{"compound": "Si3Ge5", "space_group": "P-43m", "method": "DFT (LDA)", "cell volume [Å³]": 167.1, "number of atoms in the cell": 8}
{"compound": "CaPd₂GeSi", "space_group": "P4/nmm", "method": "DFT-PBEsol", "cell volume [Å³]": 177.6, "number of formula units Z": 2, "volume per atom [Å³]": 17.76}
{"compound": "Cr3GeC", "space_group": "Cmcm", "method": "DFT-PBEsol", "cell volume V [Å³]": 217.8, "number of atoms in the cell": 20, "volume per atom [Å³]": 10.89}
{"compound": "Cu₂HfRuS₅", "space_group": "P2₁/c", "method": "r2SCAN+rVV10", "cell volume V [Å³]": 641.2, "number of atoms in the cell": 36}
{"compound": "TlIn", "space_group": "Imma", "method": "DFT-PBE", "volume of the unit cell [Å³]": 462.5, "number of formula units Z": 8, "volume per atom [Å³]": 28.91}
{"compound": "cubic HfO₂", "space_group": "Fm3̄m", "method": "DFT-r2SCAN", "unit cell volume [Å³]": 129.5, "number of formula units Z": 4}
{"compound": "Y₂CuGe", "space_group": "Amm2", "method": "DFT-r2SCAN", "volume of the conventional unit cell (8 atoms) [Å³]": 180.6, "volume per atom [Å³]": 22.58}
{"compound": "BaSrW2O8", "space_group": "I-4m2", "method": "SevenNet-l3i5 (machine-learned potential)", "volume of the conventional unit cell [Å³]": 455.6, "number of formula units Z": 2}
{"compound": "Ta₄Al₃GaB₄", "space_group": "Cm", "method": "MACE-MPA-0 (machine-learned potential)", "unit cell volume [Å³]": 302.7, "number of formula units Z": 2}
{"compound": "Ag₂TiSTe₂", "space_group": "Cmc2₁", "method": "PET-MAD-S 1.6 (machine-learned potential)", "remark": "doubtful: the cells may differ in a second way, such as a distortion that only some of them made, so their differences needn't come from the stated change", "volume of the conventional unit cell (24 atoms) [Å³]": 581.0, "volume per atom [Å³]": 24.21}
{"compound": "cubic CaTiO3", "space_group": "Pm-3m", "method": "DFT-PBEsol", "conventional cell volume (5 atoms) [Å³]": 56.72}
{"compound": "B3 AlP", "method": "vdW-DF-C09", "unit cell volume (8 atoms) [Å³]": 167.2, "volume per atom [Å³]": 20.90}
{"compound": "fcc Fe", "method": "DFT-PBE", "remark": "not the ground state", "conventional cell volume [Å³]": 42.74, "number of atoms in the cell": 4}
{"compound": "HfTa₂W₃", "space_group": "Amm2", "method": "PET-MAD-S 1.6 (machine-learned potential)", "cell volume (Z = 2) [Å³]": 208.1}
{"compound": "Y₃GeN₂", "space_group": "P6₃/mmc", "method": "DFT-r2SCAN", "cell volume V [Å³]": 211.7, "number of formula units Z": 2}
{"compound": "Tl3VS4", "space_group": "I-43m", "method": "r2SCAN+rVV10", "unit cell volume (Z = 2) [Å³]": 422.4, "volume per atom [Å³]": 26.40}
{"compound": "Mg₃In₂Ge₃", "space_group": "Immm", "method": "DFT-PBEsol", "unit cell volume (16 atoms) [Å³]": 331.2}
{"compound": "Ga₄SeS₃", "space_group": "P3m1", "method": "PBE+D3(BJ)", "cell volume V [Å³]": 177.7, "number of atoms in the cell": 8}
{"compound": "Li4EuYbO4", "space_group": "P-3m1", "method": "DFT-r2SCAN", "unit cell volume (Z = 1) [Å³]": 109.8}
{"compound": "NiSi₃P₄", "space_group": "I4̄2m", "method": "r2SCAN+rVV10", "volume of the conventional unit cell (16 atoms) [Å³]": 275.2, "volume per atom [Å³]": 17.20}
{"compound": "Rb6Au2I3Br", "space_group": "C2/m", "method": "r2SCAN+rVV10", "unit cell volume [Å³]": 1064, "number of atoms in the cell": 24}
{"compound": "Rb2SrBr4", "space_group": "I4/mmm", "method": "r2SCAN+rVV10", "unit cell volume [Å³]": 590.4, "number of formula units Z": 2, "volume per atom [Å³]": 42.17}
{"compound": "YAuGe", "space_group": "P6₃mc", "method": "DFT (LDA)", "volume of the conventional unit cell (Z = 2) [Å³]": 118.4}
{"compound": "AgCu2ZrSe4", "space_group": "I-42m", "method": "DFT-r2SCAN", "unit cell volume (16 atoms) [Å³]": 383.8, "volume per atom [Å³]": 23.99}
{"compound": "GeSiCSn", "space_group": "Cm", "method": "DFT (LDA)", "unit cell volume (Z = 4) [Å³]": 280.1, "volume per atom [Å³]": 17.51}
{"compound": "Li₂AgBi", "space_group": "F4̄3m", "method": "DFT-PBEsol", "unit cell volume [Å³]": 304.0, "number of atoms in the cell": 16}
{"compound": "Ti₃VAu₂", "space_group": "Cm", "method": "DFT-HSE06", "unit-cell volume (12 atoms) [Å³]": 194.9}
{"compound": "BaMnAsBi", "space_group": "I4/mmm", "method": "DFT-PBE", "unit-cell volume [Å³]": 466.2, "number of atoms in the cell": 16, "volume per atom [Å³]": 29.14}
{"compound": "TiMoIr₃Co₃", "space_group": "P4̄m2", "method": "BLYP", "conventional cell volume (8 atoms) [Å³]": 110.6}
{"compound": "beta-Mo₂N", "method": "BEEF-vdW", "cell volume [Å³]": 145.9, "number of formula units Z": 4}
{"compound": "AlInPSb", "space_group": "Pmm2", "method": "DFT-PBEsol", "unit cell volume [Å³]": 107.9, "number of formula units Z": 1}
{"compound": "B1 ScAs", "method": "DFT-r2SCAN", "cell volume (Z = 4) [Å³]": 164.1}